Simulation summary

compound  symmetry  case  theory  remark  result
hexagonal Ca$_{3}$As$_{2}$P  P$\bar{6}$2m  -  MACE-MPA-0 (machine-learned potential)  -  bulk modulus B 50 GPa
monoclinic Ca$_{6}$Si$_{2}$NH  P2$_{1}$/c  -  r²SCAN  -  hole effective mass m$_{h}$* at 15° from the (100) normal 0.61 m_e; hole mass along the b-axis 0.63 m_e; m$_{h}$* (15° from c) 0.70 m_e
trigonal W$_{2}$C  P$\bar{3}$1m  single iridium impurity atom  r²SCAN  it replaces W  solution energy referenced to the solute chemical potential at saturation 1.70 eV; solute-induced volume change 0.1 Å³ per solute atom
orthorhombic SnZr$_{2}$Sc  Cmcm  -  r²SCAN  -  ΔH$_{f}$ -0.46 eV atom⁻¹